Computed values

Task: estimate the PET-OMAD-S (machine-learned potential) result for MgNa₂GeSe₄ in I4̄, #82 (at 1 GPa) (remark: doubtful: it relaxed to a cell whose proportions differ from the given one's by over 8%).
Answer: wavenumber of the lowest-lying optical phonon at the Brillouin zone centre (negative if imaginary) 30.83 1/cm